compound; method; N 1s BE shift [eV]; Si 2p chemical shift for the left atom [eV]
H2N–Si(O)–NH–Si–OH dimer on a +1% strained surface; Quantum ESPRESSO (PBE, equivalent core); 0.30; 1.86